DFT results

Calculations on AgIn3Se5 in P1, no. 1 with r2SCAN (remark: signs depend on the cell's orientation) yield a frequency-doubling coefficient d11 of 7.41 pm/V, a frequency-doubling coefficient d16 of -7.16 pm/V, a frequency-doubling coefficient d22 of 5.50 pm/V and a frequency-doubling coefficient d23 of 5.42 pm/V.
With perturbation theory (r²SCAN), we obtain for BaZrN2 in P4/nmm an ε_inf specified in the AMSET settings of 6.8.
Calculations on CoRuAlSi in Pmmm with r2SCAN yield a ρ × λ (worst axis) of 37.1 ×10⁻¹⁶ Ω m².
Calculations on Ga2La8O19Ti2 in Pm, no. 6 with r2SCAN yield an occupation n_5d per La atom of 1.1, a band center ε_5d − E_VBM of occupied La states of -2.22 eV, an occupation n_4f per La atom of 0.2, a band center ε_4f − E_VBM of occupied La states of -1.24 eV, an occupation n_4s per Ga atom of 0.5 and a band center ε_4s − E_VBM of occupied Ga states of -5.16 eV.
Calculations on Cl6K2Mn in Fm-3m, no. 225 with HSE06 yield an electronic contribution to the dielectric constant of 3.35, a n of 1.83, a Δn of 0.000, a normal-incidence reflectance below the band gap of 0.086 and an αe of 24.0 Å³ per formula unit.
Calculations on Pt2Sc2O7 in Fd-3m (at 600 K) with r2SCAN yield a phonon thermal conductivity (κph) of 7.6 W/m·K, a lattice thermal conductivity κl in the absence of isotopic disorder of 7.6 W/m·K, a lattice thermal conductivity at a grain size of 100 nm of 4.3 W/m·K, a lattice thermal diffusivity of 2.2 mm²/s, a ρc_v of 3.47 MJ/(m³ K) and a specific-heat-weighted anharmonic phonon linewidth in percent of frequency of 4.2.
With r2SCAN, we obtain for Ga4SbBi3 in R3m (+1.12% shear strain between [1-100] and [0001]) a N(E) within ~0.2 eV of EF of 0.048 states/eV per atom, an energy relative to the unstrained structure of 0.279 meV per atom and a shearing stress of 0.260 GPa.
With r2SCAN, we obtain for V3Cr2Fe in P4/mmm a σ_abs/V for a small spherical nanoparticle in water at λ = 400–700 nm of 8.0 μm²/μm³ and a σ_abs/V for a small spherical nanoparticle in water at λ = 700–1350 nm of 4.4 μm²/μm³.